Simulation summary

r2SCAN+rVV10 predicts that a tetragonal ZrSiS (001)/rhombohedral GeTe (11$\bar{2}$0) stack (remark: this method failed a lab check: work of separation) has a work of separation of 0.349 J/m². r2SCAN+rVV10 predicts that Fd-3m Si(110) on P-3m1 Rb2PtC2(10-10) has a work of separation of 0.46 J/m², a shortest distance across of 3.53 Å and an interface dipole of 3.04 eV. r2SCAN+rVV10 gives a monoclinic InTaO$_4$ (110)/cubic CdS (110) stack a work of separation of 0.516 J/m², a shortest distance across of 2.29 Å and an interface dipole of -0.0517 eV. r2SCAN+rVV10 predicts that a cubic Laves phase ZrW$_2$ (111)/cubic RuTe$_2$ (111) stack (remark: this method failed a lab check: work of separation) has a work of separation of 3.77 J/m².